First-principles data

MgZr2C in R-3m, no. 166; DFT-r2SCAN; plasma frequency: 3.09 eV; rms Fermi velocity: 4.52 ×10⁵ m/s; resistivity times mean free path: 25.2 ×10⁻¹⁶ Ω m²; lowest plasma frequency: 2.42 eV; highest plasma frequency: 3.38 eV; resistivity times mean free path along best axis: 21.2 ×10⁻¹⁶ Ω m²